Computed values

Cd1 Cl4 Tl2 (Cmce, no. 64) by HSE => theoretical least direct gap 3.87 eV
Cu1 O2 Sn1 (P4mm, no. 99), sheet, 3L by rev-vdW-DF2 => cleavage energy 0.3 J/m²
Cs1 Hg1 Nd1 Se3 (Cmcm, no. 63) by r²SCAN => density 5.94 g/cm³, energy above competing phases -22 meV/atom; vs measured: density 6.219 g/cm³ (orthorhombic, 153 K, calculated from X-ray cell)
As2 Mg2 Sn1 (P-3m1, no. 164) by HSE (remark: without LO-TO splitting) => highest zone-center phonon 269 cm⁻¹